formula & symmetry & functional & ⟨q$_{Bader}$⟩(Sr) [e] & ⟨q$_{Bader}$⟩(As) [e] & ⟨q$_{Bader}$⟩(I) [e] \\
\hline
Sr4AsI5 & C2/m & r2SCAN+rVV10 & 1.49 & -2.03 & -0.79 \\